DFT results

| Compound | Space group | Case | Method | Remark | Result |
|---|---|---|---|---|---|
| kesterite Cu2ZnSnSe4 | - | Sb dopant on a Cu site (Sb_{Cu}) (site 1 of 2), site fraction 1/8 | SevenNet-l3i5 (machine-learned potential) | - | substitution energy 1.4 eV |
| P-3m1 PtS2(0001) on a P63/mmc WS2(0001) substrate | - | - | r2SCAN+rVV10 with HSE06 band edges | - | valence offset (film less substrate) -0.48 eV; conduction offset (film less substrate) -0.78 eV |
| C14H14Cl2N4Zn | #4 | Br dopant on a Cl site (Br_{Cl}), lattice site 2a (0.39 0.02 0.13), host decomposition products as atomic reservoirs | r2SCAN+rVV10 with HSE06 band edges | - | formation energy with Fermi level in mid gap 0.17 eV |
| Fe4Cd3Ge | #123 | cell parameters taken from Fe4Al3Ge | TM | - | density of states within about 0.2 eV of the Fermi level 0.802 states/eV per atom; spin polarisation near the Fermi level -44.91 %; largest spin moment on one atom 2.002 μB |
| Rb3AuSi4 | #59 | - | r²SCAN | without LO-TO splitting | highest zone-center phonon frequency 468 cm⁻¹ |
| HfZr2Bi | #82 | - | r²SCAN | - | plasma frequency 1.26 eV; rms Fermi velocity 1.58 ×10⁵ m/s; resistivity times mean free path 53.9 ×10⁻¹⁶ Ω m²; lowest plasma frequency 1.14 eV; highest plasma frequency 1.47 eV; resistivity times mean free path along best axis 40.8 ×10⁻¹⁶ Ω m² |
| HfMnB4 | #65 | - | r²SCAN | - | largest spin moment within a sphere 1.74 μB |
| Sb4(P2Se6)3 | #14 | P vacancy (V_{P}), site multiplicity 4, Wyckoff letter e, coordinates 0.25 0.65 0.69 | HSE | - | transition level above valence band (+1/-1) 1.21 eV; transition level below conduction band (+1/-1) 0.86 eV |
| Cu2HgSiTe2Se2 | #5 | - | r2SCAN+rVV10 | - | rms displacement at 298 K (Cu, a) 0.141 Å; rms displacement at 298 K (Cu, b) 0.135 Å; rms displacement at 298 K (Cu, c) 0.133 Å; rms displacement at 298 K (Hg, a) 0.149 Å; rms displacement at 298 K (Hg, b) 0.149 Å; rms displacement at 298 K (Hg, c) 0.155 Å |
| YCuSnSeS2 | #63 | - | r2SCAN with spin–orbit coupling | The undoped crystal's own electrons and holes change the coefficient by 10 μV/K or more up to 10¹⁸ per cm³ at 900 K, and the second set's often at heavier doping and lower temperature too. Those values hang on the gap, and on giving electrons and holes the same relaxation time. r2SCAN usually makes a gap too narrow | undoped conductivity over relaxation time (600 K) 0.00013 ×10¹⁸ per Ω m s; undoped conductivity over relaxation time (900 K) 0.011 ×10¹⁸ per Ω m s |
| BaSr2Mg3 | #123 | - | r²SCAN | - | width of hyperbolic range 0.00 eV; mean interband ε2 from 800 to 2500 nm 22 |
| Sr3AsP | #14 | at T = 600 K | r2SCAN+rVV10 | - | frequency below which heat is carried in 100 nm grains (50%) 39 cm-1; frequency below which heat is carried in 100 nm grains (90%) 132 cm-1 |
| Sc2HfAlN | #123 | - | r²SCAN | - | states at Fermi level with spin-orbit coupling 0.50 per eV per atom; cohesive energy with spin-orbit coupling 5.57 eV/atom |
| Sr4HfN4 | #2 | - | r²SCAN | - | elastic constant (C11) 136 GPa; elastic constant (C12) 47.0 GPa; elastic constant (C13) 60.1 GPa; elastic constant (C22) 146 GPa; elastic constant (C23) 44.8 GPa; elastic constant (C33) 117 GPa |
| YRhTeO6 | #163 | - | r²SCAN | - | electronic permittivity 4.66; ionic permittivity 7.51; refractive index 2.16; birefringence 0.303; reflectance below the gap 0.135; electronic polarisability 14.8 Å³ per formula unit |
| ZrTiFe2Ir2Ga2 | #115 | - | rMS-RPBEl | - | volume 14 Å³ per atom |